Calculated properties

Compound	Space group	Functional	Result
Sc2GeSe	R-3m	DFT (PBEsol)	conventional cell volume (hexagonal axes, Z = 3) 241.2 Å³; volume per atom 20.10 Å³
SbAlO3	R3m	rSCAN	unit cell volume (hexagonal axes, 15 atoms) 169.3 Å³; volume per atom 11.29 Å³
antifluorite dilithium telluride	-	PBE+D3	conventional cell volume (Z = 4) 264.3 Å³
titanium orthosilicate	P-3m1	SevenNet-0 (machine-learned potential)	cell volume V 247.2 Å³; number of atoms in the cell 12; volume per atom 20.60 Å³